Simulation summary

Crystal  Symmetry  Theory  Result
triclinic Li2PbNpCl8  P-1  r²SCAN+U  heat of formation -1.87 eV/atom
orthorhombic LaAgSi  Immm  r2SCAN  optical reflectivity R at 450 nm 41 %; optical reflectivity R at 550 nm 49 %; optical reflectivity R at 633 nm 46 %; optical reflectivity R at 650 nm 46 %
Zn6Ga2Al  C2/m  r2SCAN  interband contribution to ε2 at 3 eV 12; interband contribution to ε2 at 5 eV 2.2
monoclinic NaFe(SeO4)2  C2/m  r²SCAN+U  magnetization M 0.00 μB per atom
tetragonal HfPd9Sn2  P4/mmm  PBEsol+DMFT  largest persistent d-electron local moment in the paramagnet 0.006 μB; maximum short-time (τ = 0) d-shell moment 0.660 μB; quasiparticle mass renormalisation 1.009
monoclinic HfZrTiPd4As4  Pm  r2SCAN  bulk modulus 137 GPa
ZnSe(110)–Zr interface  -  r2SCAN  interfacial energy -0.74 J m⁻²
orthorhombic Y4AgSe3  Cmmm  r2SCAN  C44 19.8 GPa; C55 65.7 GPa; C66 20.6 GPa